Crystal  Space group  Method  Remark  Result
Cr2VTiN4  Pm  GGA-PBEsol  doubtful: it relaxed to a cell whose proportions differ from the given one's by over 8%  cell volume V 206.3 Å³; number of atoms in the cell 24; volume per atom 8.596 Å³
ordered Mg0.6Cd0.4O  Immm  PET-OMat-S (machine-learned potential)  -  cell volume V (20 atoms) 226.3 Å³
In4Na5I9  I4/mmm  r2SCAN+rVV10  -  cell volume V (Z = 2) 1323 Å³
SnSi2Ge3  Cmc2_1  r²SCAN  -  cell volume V (Z = 4) 562.4 Å³
HfNaSe2  P-3m1  r²SCAN  -  cell volume V (4 atoms) 89.32 Å³
In6Sb3Te2Se  C2/m  MACE-MPA-0 (machine-learned potential)  -  cell volume V 690.6 Å³; number of formula units Z 2; volume per atom 28.78 Å³
PdPt3GeSi3  Pm  GGA-PBE  -  cell volume V 126.6 Å³; number of atoms in the cell 8
Sn2InAu2Sb  P-4m2  PET-OMAD-S (machine-learned potential)  -  cell volume V 148.7 Å³; number of atoms in the cell 6; volume per atom 24.78 Å³
Ge4SSeTe2  P4/mmm  GGA-PBEsol  -  cell volume V 185.8 Å³; number of formula units Z 1; volume per atom 23.23 Å³
rhombohedral Al4C3  R-3m  MACE-MPA-0 (machine-learned potential)  -  cell volume V (hexagonal axes, 21 atoms) 244.5 Å³
Cd3SrF8  Pm-3m  PW91  -  cell volume V (Z = 1) 172.7 Å³; volume per atom 14.39 Å³
Ag3YB  Pm-3m  GGA-PBE  -  cell volume V (5 atoms) 90.63 Å³